DFT results

Formula  Symmetry  Case  Method  Remark  Result
Sm₂PuN₄  Pbam, #55  -  r²SCAN  -  mean electron mass 2.40 electron masses
alpha-Bi₂Sn₂O₇  Cc, #9  -  r2SCAN shifted to the HSE06 gap  -  refractive index at long wavelengths 2.18; electronic permittivity 4.77; refractive index at 589 nm 2.26; birefringence at long wavelengths 0.020; birefringence at 589 nm 0.022; Abbe number 23
L12 VIr₃(111)/orthorhombic PtF₄(010) stack  -  -  r2SCAN+rVV10  -  shortest distance across 1.74 Å; interface dipole -3.43 eV
SrSc₂Sn₂Se  Pmmn, #59  -  r2SCAN+rVV10  -  net moment 0.00 μB per atom
Na₃Sn₂ClF₆  R3̄c, #167  V_F center  DD-RSH-CAM  -  transition level above valence band (+1/0) 4.44 eV; transition level below conduction band (+1/0) 1.40 eV; transition level above valence band (0/-1) 4.75 eV; transition level below conduction band (0/-1) 1.09 eV
CrP₄O₁₂  C2/c, #15  -  r2SCAN+U  -  electrons per atom (filled shells, Cr 3d) 3.9; band centre from the Fermi level (filled shells, Cr 3d) -3.16 eV; electrons per atom (filled shells, P 3p) 1.1; band centre from the Fermi level (filled shells, P 3p) -6.47 eV; electrons per atom (filled shells, O 2p) 4.9; band centre from the Fermi level (filled shells, O 2p) -3.74 eV
InScN (75% In)  P6₃mc, #186  random substitutional alloy  r²SCAN  -  mean nearest neighbour distances (In–N) 2.16 Å; mean nearest neighbour distances (Sc–N) 2.11 Å
Cu₇Au₃Al₄  C2/m, #12  -  r²SCAN  -  plasma frequency 6.86 eV; rms Fermi velocity 9.39 ×10⁵ m/s; resistivity times mean free path 10.1 ×10⁻¹⁶ Ω m²; lowest plasma frequency 6.34 eV; highest plasma frequency 7.63 eV; resistivity times mean free path along best axis 8.57 ×10⁻¹⁶ Ω m²
Mg₃Ni₆Ga₂  Im3̄m, #229  -  r²SCAN  -  volume 13.8 Å³ per atom
K₂ZnCr₄O₁₄·2H₂O  P1̄, #2  hole-type charge carriers  r2SCAN + SOC  The holes are so heavy that they may hop rather than move in bands, which the calculation assumes  highest power factor over relaxation time (300 K) 3.4 ×10¹⁰ W/(m K² s); highest power factor over relaxation time (600 K) 4.5 ×10¹⁰ W/(m K² s); highest power factor over relaxation time (900 K) 4.5 ×10¹⁰ W/(m K² s)
CdGe₂O₅  P1̄, #2  -  r²SCAN  no self-trapped carrier was found  electron self-trapping energy 0.00 eV; self-trapping energy of an electron on a metal or metalloid 0.00 eV
Ag6SnSb  P4/mmm  -  HSE06  -  density of states within about 0.4 eV of the Fermi level 0.239 states/eV per atom
Hf3Pd3Al2  P63/mcm  -  r²SCAN  -  electrons per atom (filled shells, Hf 5d) 2.9; band centre from the Fermi level (filled shells, Hf 5d) -2.36 eV; electrons per atom (filled shells, Pd 4d) 9.2; band centre from the Fermi level (filled shells, Pd 4d) -4.24 eV; electrons per atom (filled shells, Al 3p) 2.4; band centre from the Fermi level (filled shells, Al 3p) -3.59 eV
PdSe2  Pa-3  Lu substituting for Pd, 1 in 8  LDA  doubtful: it includes the strain energy of another functional's geometry  substitution energy -2.03 eV
Ba2MgUO6  Fm-3m  -  r²SCAN  -  depth of the self-trapped electron's level 1.58 eV; electron self-trapping energy 0.80 eV
Fe₆Ge₂N  P4/mmm, #123  -  r²SCAN  -  resistivity times mean free path along worst axis 32.1 ×10⁻¹⁶ Ω m²; spin polarisation of current 23 %